Within SevenNet-l3i5 (machine-learned potential), tetragonal PaAsTe [P4/nmm] (remark: without LO-TO splitting) is found to have a maximum zone-center phonon frequency (no LO-TO splitting) of 175 cm-1.

Within HSE06 with spin–orbit coupling, p-type carriers in monoclinic SrBiO3 [C2/c] is found to have a peak thermoelectric power factor per relaxation time at 300 K of 30 ×10¹⁰ W/(m K² s), a peak thermoelectric power factor per relaxation time at 600 K of 46 ×10¹⁰ W/(m K² s) and a peak thermoelectric power factor per relaxation time at 900 K of 55 ×10¹⁰ W/(m K² s).